1. NbHfGe<sub>4</sub> (F222): WC unit cell volume (Z = 4) 399.4 Å³
2. AlIr<sub>3</sub>Y<sub>3</sub> (Cmcm): r²SCAN unit cell volume 577.6 Å³, number of atoms in the cell 28
3. Fe<sub>2</sub>Hf<sub>6</sub>N (P2<sub>1</sub>/c): r²SCAN unit cell volume (Z = 2) 314.6 Å³
4. Sn<sub>2</sub>CdSrP<sub>4</sub> (I-4): r²SCAN unit cell volume (16 atoms) 448.8 Å³
5. ZnCu<sub>2</sub>Hf (P4/mmm): GGA-PBEsol unit cell volume 58.91 Å³, number of atoms in the cell 4, volume per atom 14.73 Å³
6. PbY2IrO8 (Cmmm): r²SCAN unit cell volume (Z = 2) 330.7 Å³
7. AlRu<sub>4</sub>Nb<sub>3</sub> (I4/mmm): GGA-PBEsol unit cell volume 238.0 Å³, number of formula units Z 2
8. Al<sub>2</sub>Ga<sub>2</sub>IrCa (Pmma): r²SCAN unit cell volume 219.8 Å³, number of atoms in the cell 12
9. La3YTi4O14 (R-3m): HSE unit cell volume (hexagonal axes) 822.4 Å³, number of formula units Z 3
10. PtPdTe3S (P3m1): rev-vdW-DF2 unit cell volume (6 atoms) 142.3 Å³
11. Hf<sub>2</sub>Ti<sub>3</sub>C<sub>2</sub>N<sub>3</sub> (Imm2): r²SCAN unit cell volume (Z = 2) 214.2 Å³, volume per atom 10.71 Å³
12. AlCu (P-6m2): DFT-LDA unit cell volume 25.76 Å³, number of formula units Z 1
13. Ga<sub>2</sub>PtLi (Fm-3m): PET-OMAD-S (machine-learned potential) unit cell volume (16 atoms) 225.3 Å³, volume per atom 14.08 Å³
14. famatinite Cu3SbS4 (I-42m): PET-OMat-S (machine-learned potential) unit cell volume 317.5 Å³, number of formula units Z 2, volume per atom 19.84 Å³
15. WHfN<sub>2</sub> (P-3m1): MACE-MPA-0 (machine-learned potential) unit cell volume 44.19 Å³, number of atoms in the cell 4
16. Al<sub>5</sub>RhLu (P4/mmm): GGA-PBE unit cell volume 124.0 Å³, number of formula units Z 1, volume per atom 17.72 Å³
17. WMoO<sub>5</sub> (Amm2): DFT-LDA unit cell volume (14 atoms) 180.2 Å³, volume per atom 12.87 Å³
18. FeLuNO (P4/mmm): GGA-PBEsol unit cell volume 45.55 Å³, number of atoms in the cell 4
19. α-Ga<sub>2</sub>O<sub>3</sub> (R-3c): GGA-PBE unit cell volume (hexagonal axes, 30 atoms) 302.1 Å³
20. VTaO<sub>5</sub> (P2<sub>1</sub>/m): r²SCAN unit cell volume 180.5 Å³, number of formula units Z 2
21. Sb<sub>2</sub>OSe<sub>2</sub> (C2/m): HSE06+D3 unit cell volume (20 atoms) 443.0 Å³, volume per atom 22.15 Å³
22. Al (Fm-3m): PET-OMat-S (machine-learned potential) unit cell volume (4 atoms) 65.71 Å³
23. Ni<sub>3</sub>CaO<sub>4</sub> (Pm-3n): rigid-ion Morse (force field) unit cell volume 185.7 Å³, number of atoms in the cell 16
24. CdSbO<sub>3</sub> (R3): SevenNet-l3i5 (machine-learned potential) unit cell volume (hexagonal axes) 424.1 Å³, number of formula units Z 6, volume per atom 14.14 Å³